## SrPd2 (P63/mmc)
DFT-r2SCAN results
real part of the dielectric constant at a wavelength of 633 nm: 0.84
ε2 at 633 nm: 18

## La2YSnC (P4/mmm)
DFT-r2SCAN results
average QTAIM atomic volume of La: 24.4 Å3
average QTAIM atomic volume of Y: 18.7 Å3
average QTAIM atomic volume of Sn: 48.2 Å3
average QTAIM atomic volume of C: 18.8 Å3

## CeEuO2Br2 (P4mm)
r2SCAN+rVV10 results
electronic DOS at the Fermi energy: 1.45 per eV per atom

## ordered Rb0.5K0.5OH (I4/m)
DFT-r2SCAN results
splitting of the top two valence bands: 0.05 eV